First-principles data

InSb (P4/nmm) by PBE+D3(BJ) => volume of the unit cell (Z = 2) 110.3 Å³, volume per atom 27.58 Å³
sodium copper chloride NaCuCl₂ (R3̄m) by PBEsol => volume of the unit cell (hexagonal axes, Z = 3) 221.2 Å³
Os2S5 (C2/m) by PBEsol => volume of the unit cell (14 atoms) 275.9 Å³
LuOH (R3̄m) by r²SCAN => volume of the unit cell (hexagonal axes) 209.9 Å³, number of formula units Z 6